## GaB5P6 (P31m, trigonal)
LDA results
remark: doubtful: it includes the strain energy of another functional's geometry
energy of mixing from GaP and BP in the P63mc structure: 100.1 meV/atom